compound  symmetry  method  total magnetic moment per atom [μ_B/atom]
Ag10W3O14  P2, monoclinic  DFT (r2SCAN)  0.00